Simulation summary

With r2SCAN+rVV10, we obtain for C20H8S2 (space group P21/c) a mean Bader basin volume (C) of 10.2 Å³, a mean Bader basin volume (H) of 7.0 Å³ and a mean Bader basin volume (S) of 25.6 Å³.

Calculations on Nb3VB8 (space group P6/mmm) with r2SCAN yield a density of 6.49 g/cm³, an energy above competing phases of 12 meV/atom, a cohesive energy of 6.87 eV/atom and a states at Fermi level of 0.36 per eV per atom.

With PBEsol, we obtain for NbMo2Pt2Si6 (space group Cm) a formation energy of -0.43 eV/atom.

With AM05, we obtain for a neutral P vacancy (site 4 of 4) in In6AlP7 (space group Cm) (28-atom cell) (remark: doubtful: the moment doesn't fit the electron count, so bands are partly filled on this k-mesh) a net spin moment of the cell of 0.852 μB and a largest spin moment on one atom of 0.207 μB.